| Crystal | Symmetry | Case | Method | Remark | Result |
|---|---|---|---|---|---|
| orthorhombic scandium cobalt carbide Sc$_3$CoC$_4$ | Immm | - | r2SCAN+rVV10 | - | bulk modulus 188 GPa |
| Li2PtO3 | C2/m | - | DFT-r2SCAN | - | electron Frohlich coupling 2.65; electron polaron binding 163 meV; electron polaron mass 2.3 m_e; mean longitudinal polar phonon 60 meV |
| tetragonal lanthanum ditelluride (LaTe$_2$) | P4/nmm | free carriers (electrons) | r2SCAN with spin–orbit coupling | The undoped crystal's own electrons and holes change the coefficient by 10 μV/K or more up to 10²¹ per cm³ at 300 K, up to 10²¹ at 600 K and up to 10²¹ at 900 K, and the second set's often at heavier doping and lower temperature too. Those values, of which some even have their sign reversed, hang on the overlap, and on giving electrons and holes the same relaxation time. r2SCAN can close a real gap | Seebeck coefficient at 600 K (doping 1e+18 per cm³) 2 μV/K; Seebeck coefficient at 600 K (doping 1e+19 per cm³) 2 μV/K; Seebeck coefficient at 600 K (doping 1e+20 per cm³) 2 μV/K; Seebeck coefficient at 600 K (doping 1e+21 per cm³) 4 μV/K |
| ZrCoBC | P4/nmm | (100) surface, 5.0 Å film | PBEsol+DMFT | - | largest lasting moment of a d shell in the paramagnet 0.364 μB; largest instantaneous moment of a d shell 1.487 μB; mass enhancement of the quasiparticles 1.315 |
| Ge2Si3C3 | Pm | - | DFT-HSE06 | - | volume 12.9 Å³/atom |
| monoclinic AuBa₃N | P2₁/m | - | r2SCAN+rVV10 | - | theoretical band gap 0.00 eV |
| monoclinic palladium selenide Pd$_2$Se | C2/c | - | DFT-r2SCAN | - | permittivity at 633 nm (ε1) -9.1; permittivity at 633 nm (ε2) 18 |
| tetragonal intermetallic SrAu$_2$Ga$_2$ | I4/mmm | - | DFT-r2SCAN | - | formation energy -0.61 eV/atom |
| TaNbCSe2 | P3m1 | - | HSE06+D3(BJ) | - | density of states within about 0.2 eV of the Fermi level 0.164 states/eV per atom; shear modulus (Hill average) 75.47 GPa; Young's modulus (Hill average) 180.0 GPa; elastic constant C11 305.7 GPa; elastic constant C12 52.72 GPa; elastic constant C13 29.17 GPa |
| trigonal thallium nickel ruthenium chloride TlNiRuCl$_6$ | P312 | - | r2SCAN+U+rVV10 shifted to the HSE06 gap | - | theoretical onset above band gap 0.12 eV; onset of direct absorption at 10 per μm 3.53 eV; direct absorption at 589 nm 5.4 per μm; efficiency of an ideal solar cell 0.5 μm thick by direct absorption 17.0 % |
| monoclinic Ti$_2$AgLi$_3$Cs$_4$Te$_8$ | C2 | (001) in-plane biaxial strain of -2% | optB88-vdW | - | theoretical band gap 1.38 eV |
| rhombohedral strontium silver arsenide SrAg$_4$As$_2$ | R$\bar{3}$m | - | DFT-r2SCAN | - | mean Bader basin volume (Sr) 19.2 Å³; mean Bader basin volume (Ag) 18.9 Å³; mean Bader basin volume (As) 26.0 Å³ |
| K6CoF8 | R-3m | - | r2SCAN+U | - | nearest neighbours (Co–F) 2.09 Å; nearest neighbours (K–F) 2.60 Å |
| orthorhombic cesium cadmium gold sulfide CsCdAuS$_2$ | Cmme | holes in the valence band | r2SCAN with spin–orbit coupling | - | Seebeck coefficient at 600 K (doping 1e+18 per cm³) 679 μV/K; Seebeck coefficient at 600 K (doping 1e+19 per cm³) 481 μV/K; Seebeck coefficient at 600 K (doping 1e+20 per cm³) 291 μV/K; Seebeck coefficient at 600 K (doping 1e+21 per cm³) 124 μV/K |
| monoclinic potassium neodymium thulium sulfide K$_2$NdTmS$_4$ | P2/m | - | r2SCAN+rVV10 | - | nearest neighbours (Tm–S) 2.73 Å; nearest neighbours (Nd–S) 2.83 Å; nearest neighbours (K–S) 3.13 Å |
| tetragonal strontium copper selenide SrCu$_2$Se$_2$ | I4/mmm | - | DFT-PBEsol | doubtful | static dielectric constant 25.9 |
| Y2Hf2O5Se2 | I4/mmm | electrons | HSE06 with spin–orbit coupling | - | highest power factor over relaxation time (with a coefficient of at least 100 microvolt per K, 300 K) 5.5 ×10¹⁰ W/(m K² s) |
| cubic ordered Mg$_{0.25}$Cd$_{0.75}$Te | P$\bar{4}$3m | interstitial magnesium diffusion, ion charge: 2, path: the easiest | r2SCAN+rVV10 on a learned potential's paths | - | migration barrier 0.65 eV |
| cubic intermetallic TiMoMn$_4$ | F$\bar{4}$3m | - | DFT-r2SCAN | - | bulk modulus 102 GPa |
| cubic MnCa$_2$TeO$_6$ | Fm$\bar{3}$m | - | PET-OMat-S (machine-learned potential) | not the ground state | lowest optical phonon at the zone centre (negative if imaginary) -215.6 cm⁻¹ |
| orthorhombic silver platinum rhodium oxide AgPtRhO$_4$ | Imma | at a temperature of 300 K | DFT-r2SCAN | - | frequency below which heat is carried (50%) 67 cm-1; frequency below which heat is carried (90%) 267 cm-1 |
| Ba3Ru2O7 | I4/mmm | - | DFT-r2SCAN | - | bulk modulus 135 GPa |
| tetragonal intermetallic RhAgZn$_2$ | P4/mmm | - | DFT-r2SCAN | - | colour CIELAB (L*) 75; colour CIELAB (a*) -1; colour CIELAB (b*) 0.00; colour CIELAB (C*) 1 |
| Ta4SiC2P | P-6m2 | - | DFT-r2SCAN | - | mean interband ε2 from 800 to 2500 nm 34 |
| Ta6CrRu3 | P21/m | - | DFT-r2SCAN | - | mean Bader charge (Ta) 0.67 e; mean Bader charge (Cr) -0.18 e; mean Bader charge (Ru) -1.27 e |
| tetragonal zinc ruthenium tantalum oxide ZnRuTaO$_6$ | P4$_2$nm | - | r2SCAN shifted to the HSE06 gap | - | refractive index at long wavelengths 2.59; electronic permittivity 6.69; refractive index at 589 nm 2.92; birefringence at long wavelengths 0.042; birefringence at 589 nm 0.066; onset of direct absorption at 1 per μm 2.24 eV |
| Tl3PbBr5 | P41 | - | r2SCAN+rVV10 | - | electrons per atom (filled shells, Tl 6s) 1.9; band centre from the valence band top (filled shells, Tl 6s) -3.47 eV; electrons per atom (filled shells, Tl 6p) 0.9; electrons per atom (filled shells, Pb 6s) 2.0; band centre from the valence band top (filled shells, Pb 6s) -6.84 eV; electrons per atom (filled shells, Pb 6p) 1.4 |
| orthorhombic intermetallic Sc$_6$Rh$_2$Sn | Immm | - | DFT-r2SCAN | - | mean Bader basin volume (Sc) 14.9 Å³; mean Bader basin volume (Rh) 30.9 Å³; mean Bader basin volume (Sn) 40.7 Å³ |
| rhombohedral manganese aluminum chromium sulfide Mn$_2$AlCr$_3$S$_8$ | R$\bar{3}$m | - | DFT-r2SCAN | without LO-TO splitting | highest zone-center phonon 386 cm-1 |
| trigonal Hg$_3$AsF$_6$ | P$\bar{3}$1m | - | a learned potential, harmonic, on a structure that the potential relaxed and DFT didn't | - | lowest optical phonon at Γ (negative if imaginary) by a learned potential -12 cm⁻¹; highest phonon at Γ without the LO shift by a learned potential 716 cm⁻¹; lowest phonon among the waves that double the cell (negative if imaginary) by a learned potential -12 cm⁻¹; top of the phonon spectrum by a learned potential 733 cm⁻¹ |
| MnPS$_3$ (001)/Si (111) interface | - | - | r2SCAN+rVV10 | - | shortest distance across 3.21 Å |
| orthorhombic NaGe$_3$N$_4$ | Pbca | - | Meep, on r2SCAN+rVV10 with the gap of HSE06 | - | wire-grid extinction ratio at 193 nm 34.0 dB; wire-grid transmittance at 193 nm 23 % |